MnPa4O10 (space group I4/m) by r²SCAN -> Pa–O nearest-neighbor distance 2.29 Å, Mn–O nearest-neighbor distance 2.37 Å
GaTiVO6 (space group P4_2nm) by r²SCAN -> V–O nearest-neighbor distance 1.80 Å, Ti–O nearest-neighbor distance 1.89 Å, Ga–O nearest-neighbor distance 1.94 Å
FeRuIr3 (space group C2/m) by r²SCAN -> Fe–Ir nearest-neighbor distance 2.61 Å, Ru–Ir nearest-neighbor distance 2.65 Å
ZnIn2SnF6 (space group R-3) by r²SCAN -> Zn–F nearest-neighbor distance 2.04 Å, In–F nearest-neighbor distance 2.35 Å, Sn–F nearest-neighbor distance 2.53 Å
ScCu4Zn2 (space group I4/mmm) by r²SCAN -> shortest Cu–Cu distance 2.41 Å, shortest Zn–Zn distance 2.42 Å, Sc–Cu nearest-neighbor distance 2.73 Å
Sr4Al6MoO16 (space group I-4m2) by r²SCAN -> Al–O nearest-neighbor distance 1.73 Å, Mo–O nearest-neighbor distance 1.77 Å, Sr–O nearest-neighbor distance 2.60 Å
MgFe2Br8 (space group C2/m) by r²SCAN+U+rVV10 -> Fe–Br nearest-neighbor distance 2.29 Å, Mg–Br nearest-neighbor distance 2.66 Å
NbMoS4 (space group Cmm2) by r²SCAN+rVV10 -> Mo–S nearest-neighbor distance 2.41 Å, Nb–S nearest-neighbor distance 2.45 Å